Computed values

Compound, Symmetry, Theory, Remark, Result
In1 Sb1 Se3, Cmc21, rev-vdW-DF2, -, unit cell volume (Z = 4) 538.5 Å³
As2 Br1 Ge4 I1, Cm, DFT-PBE, -, unit-cell volume 413.2 Å³; number of formula units Z 2
Al4 Ba1 Sn1 Te8, C2, PBE0, -, cell volume V 952.0 Å³; number of formula units Z 2
Cs4GeTe4, P-43n, r²SCAN+rVV10, -, unit cell volume 3475 Å³; number of atoms in the cell 72
PbTi3(P2O7)4, R3, r²SCAN+U+rVV10, -, "unit-cell volume (hexagonal axes, Z = 3) 1542 Å³"
As1 In3 N1 P1, P3m1, DFT-PBE, -, cell volume 142.3 Å³; number of formula units Z 1
C2 Ta3, P63/mmc, DFT-r2SCAN, -, conventional cell volume 127.3 Å³; number of formula units Z 2
ZnPb4S3Se2, I4/mmm, DFT-r2SCAN, -, unit-cell volume (Z = 2) 537.6 Å³
SeO2, P42/mbc, rev-vdW-DF2, -, volume of the conventional unit cell (Z = 8) 353.1 Å³
As1 At3 P2 Sr6, C2/c, DFT-HSE06, -, volume of the conventional unit cell (Z = 4) 1750 Å³
rutile (titania), -, r²SCAN+U, -, unit-cell volume (Z = 2) 62.70 Å³
Hf15SiO32, P1, DFT-r2SCAN, -, cell volume V (48 atoms) 548.6 Å³
Ca1 Ge1 Si1, Cmcm, DFT-PBE, -, volume of the conventional unit cell 275.6 Å³; number of formula units Z 4
Au1 Ni1 O2, R-3m, HISS, doubtful: the cell isn't fully relaxed, unit cell volume (hexagonal axes) 137.2 Å³; number of atoms in the cell 12
As4 Ba1 Ni2, I4/mmm, DFT-r2SCAN, -, unit cell volume 295.0 Å³; number of atoms in the cell 14; volume per atom 21.07 Å³
Cs2OsCl4F2, I4/mmm, r²SCAN+rVV10, -, unit cell volume (Z = 2) 489.8 Å³
N1 Tl1 Yb3, Pm-3m, DFT-r2SCAN, -, volume of the conventional unit cell (5 atoms) 110.2 Å³
Cu3 I1 Te1, Pmm2, r²SCAN+rVV10, -, conventional cell volume (5 atoms) 112.7 Å³
Pd15 Pt1, P-6m2, DFT-PBEsol, -, unit cell volume (Z = 1) 234.2 Å³
Be1 Mg3 Se4, I-42m, DFT-HSE06, -, conventional cell volume 380.6 Å³; number of formula units Z 2
Cd1 In2 S1 Se2 Te1, P1, BLYP+D3(BJ), -, volume of the unit cell (Z = 1) 205.9 Å³
In1 Se2 V1, P-6m2, DFT-PBEsol, -, cell volume V (Z = 1) 83.52 Å³
Mo1 Pd1 Pt4, C2/m, DFT-r2SCAN, -, volume of the unit cell 181.4 Å³; number of atoms in the cell 12
Au1 Ce1 Cs1 Te3, Cmcm, r²SCAN+rVV10, -, cell volume V (24 atoms) 848.6 Å³
dhcp elemental silver, -, DFT-PBEsol, -, unit cell volume 66.86 Å³; number of atoms in the cell 4
Ru1 Sn2, Fm-3m, DFT-r2SCAN, -, volume of the unit cell (12 atoms) 254.5 Å³
Ga2 Pd3 Sn2, Cm, SevenNet-l3i5 (machine-learned potential), -, unit-cell volume (Z = 2) 271.6 Å³; volume per atom 19.40 Å³
hexagonal lanthana, P-3m1, CHGNet 0.3.0 (machine-learned potential), -, volume of the unit cell 83.46 Å³; number of formula units Z 1
Ga6 Mn1 Nd2, Fm-3m, DFT-r2SCAN, -, volume of the conventional unit cell 700.2 Å³; number of formula units Z 4
ordered Cd0.5Hg0.5S, P-4m2, DFT-PBEsol, -, unit-cell volume (4 atoms) 100.6 Å³; volume per atom 25.16 Å³
In8 S1 Se6 W1, P3m1, rVV10, -, conventional cell volume (16 atoms) 470.1 Å³
ordered Sn0.5Si0.5O2, Cmmm, rMS-RPBEl, -, volume of the conventional unit cell 121.6 Å³; number of atoms in the cell 12